Task: estimate the r2SCAN result for LuYO2(O2) (#8).
Answer: energy above hull (E_hull) 17 meV per atom, cohesive energy per atom 6.51 eV per atom and mass density 7.26 g/cm^3

Q: What does r2SCAN+rVV10 give for SrCl2·6H2O (#150)?
A: The energy above hull (E_hull) is 0.0 meV per atom, the cohesive energy per atom is 3.71 eV per atom and the mass density is 2.05 g/cm^3.
When it is measured, the density is 1.96 g/cm³ (298 K).